Calculations on tetragonal CuBe2BS4 (I-4) (carriers: electrons) with a thermal average over PBEsol's bands (fitted to HSE06's, with spin-orbit coupling) yield an electron conductivity mass m*_c from the HSE06 band structure of 0.632 m_0.